First-principles data

C₆H₄CdNO₅P (P2₁/c) by r2SCAN+rVV10 => ΔEf -0.78 eV per atom
Bi₂Te₂Se (P2₁/m) by r2SCAN+rVV10 shifted to the HSE06 gap => calculated absorption onset relative to the band gap 0.41 eV, direct absorption coefficient at 589 nm 56 per μm, photovoltaic efficiency limit of a 0.5 μm film from direct optical transitions 14.4 %
CuₓAg₁₋ₓCrSe₂ (x = 0.5) (R3m), random solid solution by DFT-HSE06 => calculated band-gap energy 1.08 eV
Sr2Sn (Pnma), Na on Sr's site, site 4c at 0.15 0.25 0.57, in the growth that favours it most by r2SCAN with HSE06 band edges => formation energy E_f of the defect with charge 0 for a Fermi level at the top of the valence band 0.42 eV, formation energy E_f of the defect with charge -1 for a Fermi level at the top of the valence band 0.44 eV
Ti5BSb3 (P63/mcm) by DFT-r2SCAN => average QTAIM atomic volume of Ti 11.2 Å³, average QTAIM atomic volume of B 14.1 Å³, average QTAIM atomic volume of Sb 27.1 Å³
Sc4PdPt2Zn (R-3m) by DFT-r2SCAN => g(EF) 0.60 per eV per atom
C₁₃H₁₆F₃NO (P1̄) by r2SCAN+rVV10 => compression modulus 10 GPa
a-Si₃₅.₁Y₂.₂O₄₀.₇N₂₁.₉ by a learned potential => ρ 2.759 g/cm3, atomic number density 77.473 atoms/nm³, average cation coordination number 4.129
CaCr3O(PO4)3 (P21/m) by r2SCAN+U => shear modulus μ 60.1 GPa, Young's modulus 153 GPa, Poisson ratio (ν) 0.27, mass density 3.53 g/cm3, bulk modulus of elasticity 107 GPa, universal anisotropy 0.89
intermetallic YMn₂Al₁₀ (Cmcm) by DFT-r2SCAN => closest Mn–Al contact distance 2.56 angstrom, nearest-neighbour spacing d(Al–Al) 2.60 angstrom, closest Y–Al contact distance 3.13 angstrom
intermetallic Sc₈Ni₂Zn (C2/m) by DFT-r2SCAN => average QTAIM atomic volume of Sc 17.4 Å³, average QTAIM atomic volume of Ni 28.4 Å³, average QTAIM atomic volume of Zn 32.8 Å³
SrSn(010)/Ba₃Nb₂O₈(0001) by r2SCAN+rVV10 => smallest cross-interface atomic separation 2.51 angstrom
Na2LiBe2F7 (P-421m) by DFT-r2SCAN (remark: signs depend on the cell's orientation) => piezoelectric matrix element e14 (stress-charge form) 0.18 C/m², piezoelectric matrix element e36 (stress-charge form) -0.10 C/m²
C₈H₇KO₂Se (P2₁/c) by r2SCAN+rVV10 => number of electrons in occupied 3p states per K atom 6.0, potassium 3p band centre (filled states only, valence band top at zero) -12.77 eV, number of electrons in occupied 1s states per H atom 0.7, hydrogen 1s band centre (filled states only, valence band top at zero) -6.16 eV, number of electrons in occupied 2p states per C atom 2.7, carbon 2p band centre (filled states only, valence band top at zero) -5.55 eV
CuAl2Cl8 (P21/c) by r2SCAN+rVV10 => site-projected magnetic moment of Cu 0.58 μB
C₉H₁₄BrN (P2₁) by r2SCAN+rVV10 shifted to the HSE06 gap => refractive index n along [010] at λ = 589 nm 1.66, index of refraction at 22° to the a-axis for a wavelength of 589 nm 1.73, 589 nm refractive index for polarization 28° off the c-axis 1.80
Be₂CuAlTe₄ (beryllium copper aluminum telluride) (I4̄2m) by DFT-r2SCAN => atomic volume 25.0 Å^3/atom
intermetallic RhNiZnGa (F4̄3m) by DFT (LDA) => atomic volume 12.2 Å^3/atom
La₃BeCrS₇ (lanthanum beryllium chromium sulfide) (P6₃) by DFT-r2SCAN => C11 107 GPa, C12 34.9 GPa, C13 41.8 GPa, C33 82.0 GPa, C44 34.6 GPa
KPu₂SnCl₈ (potassium plutonium tin chloride) (P2/m) by r2SCAN+U => site-projected magnetic moment of Pu 5.12 μB
SrZnO₂(001)/SrGd₂O₄(100) by r2SCAN+rVV10 => W_sep 1.31 J/m2, smallest cross-interface atomic separation 2.26 angstrom, dipole potential step across the interface 1.65 eV
intermetallic MnAu₃ (I4/mmm) by r2SCAN with spin–orbit coupling => magnetocrystalline anisotropy energy per unit volume 0.14 MJ/m³, magnetic anisotropy energy (MAE) 0.058 meV per magnetic atom
AgPtAsO₆ (P3̄1c) by DFT-r2SCAN => Curie–Weiss temperature -57 K, energy width of the spin-wave spectrum 70 meV, spin-wave velocity along the slowest direction 27 km s⁻¹
intermetallic Mg₆RuGa₂ (P6̄2m) by DFT-r2SCAN => worst-axis ρ0λ 25.2 ×10⁻¹⁶ Ω m², transport spin polarization 16 %
intermetallic Ni₂Rh₃Pt₄ (C2/m) by DFT-r2SCAN => C11 361 GPa, C12 198 GPa, C13 143 GPa, C22 338 GPa, C23 198 GPa, C33 385 GPa
SrPbF6 (R-3), on the lattice of SrSnF6 by HSE06+BSE => binding energy Eb of the lowest-energy direct exciton 3.284 eV, lowest bright exciton energy 3.292 eV, refractive index at 589 nm including excitonic effects 1.548
TaMoSe4, neutral Ta-on-Mo antisite in a sheet, 36-atom cell, from the pure elements by DFT-PBEsol => formation energy -0.59 eV
In5Ga5Sn (P-6m2) by DFT-r2SCAN => density of states at the Fermi energy including spin-orbit interaction 0.44 per eV per atom
Sr₂TiO₃F₂ (P4/nmm), F-on-O antisite defect, crystallographic site 4f, (x, y, z) = (0.75, 0.25, 0.29) by r2SCAN with HSE06 band edges (remark: further charges may be stable) => (+/0) thermodynamic transition level above the valence band edge 3.26 eV, donor ionization energy (+/0) 0.70 eV
LiNi(SO4)F (P-1) by DFT-HSE06 => largest sphere-integrated Ni moment magnitude 1.74 μB
intermetallic SrCu₃Ga₂ (P6/mmm) by DFT-r2SCAN => ΔEf -0.22 eV per atom
intermetallic Mn₁₂Fe₁₇ (I4̄3m) by DFT-r2SCAN => shear modulus μ 61.8 GPa, Young's modulus 157 GPa, Poisson ratio (ν) 0.27, mass density 7.44 g/cm3, bulk modulus of elasticity 115 GPa, universal anisotropy 0.57